| Formula | Symmetry | System | Method | Distance from Ge to its farthest first-shell neighbor [Å] | Average transverse strain [%] |
|---|---|---|---|---|---|
| GeSi13 | Cm | -0.8% [010] uniaxial strain | r²SCAN | 2.397 | 0.159 |